DFT results

Cu2 S3 Sc3 (space group I4/mmm, #139) was studied in r2SCAN, where its volume of the conventional unit cell equals 271.8 Å³, its number of formula units Z equals 2 and its volume per atom equals 16.99 Å³.
Within r2SCAN+D3(BJ)-ATM, Mg5NbO6 (space group C2/m) is found to have a conventional cell volume of 233.0 Å³ and a number of formula units Z of 2.
Within GFN1-xTB (tight binding), titanium(III) oxide (Ti₂O₃) (space group Immm, #71) is found to have a cell volume V (10 atoms) of 99.51 Å³.
Within EAM (force field), FeCo2Ni2 (space group R-3m) is found to have a unit cell volume (hexagonal axes, Z = 3) of 166.9 Å³ and a volume per atom of 11.13 Å³.